* GdZnGa (space group P6$_{3}$/mmc, No. 194), (10$\bar{1}$2) facet, ZnGa-terminated, with 2 Gd beneath: r²SCAN moment within spheres of topmost atoms (Gd) 7.15 μB
* MgZn2(AsO4)2 (space group P21/c), holes: HSE06 + spin-orbit coupling Seebeck coefficient at 300 K (doping 1e+18 per cm³) 758 μV/K, Seebeck coefficient at 300 K (doping 1e+19 per cm³) 560 μV/K, Seebeck coefficient at 300 K (doping 1e+20 per cm³) 362 μV/K, Seebeck coefficient at 300 K (doping 1e+21 per cm³) 169 μV/K